Simulation summary

We ran r²SCAN+U on Mn3Fr4F10 in I4/mmm, no. 139 and found that its Neel temperature is 37 K, its mean field temperature is 64 K, its Curie Weiss temperature is -69 K, its magnon bandwidth is 6.6 meV and its fastest magnon speed is 2.8 km/s. When interstitial H in Ag2CuAsO4 in P1 is calculated with a hydrogen-like model (on r²SCAN's band mass) (remark: a hydrogen-like estimate), the defect's donor level, below the conduction-band bottom is 0.11 eV and the defect's deepest level, from the nearer band edge is 0.11 eV. We ran r²SCAN on IrBa2O4 in P2_1/c, no. 14 and found that its electrons per atom (filled shells, Ba 5p) is 5.9, its band centre from the valence band top (filled shells, Ba 5p) is -11.82 eV, its electrons per atom (filled shells, Ir 5d) is 6.6, its band centre from the valence band top (filled shells, Ir 5d) is -3.65 eV, its electrons per atom (filled shells, O 2p) is 5.1 and its band centre from the valence band top (filled shells, O 2p) is -3.07 eV. We ran r²SCAN on Ga2RhMg8 in C2/m, no. 12 and found that its volume is 19.4 Å³ per atom.